When WCu3 (P63/mmc) is calculated with MACE-MPA-0 (machine-learned potential), the formation enthalpy is 0.4 eV/atom.
When In2Al3Sb5 (R3m) is calculated with DFT (r2SCAN), the formation enthalpy is -0.2 eV/atom.